formula & functional & volume of the unit cell (8 atoms) [Å³] \\
\hline
B1 NaF & PET-OMat-S (machine-learned potential) & 103.5 \\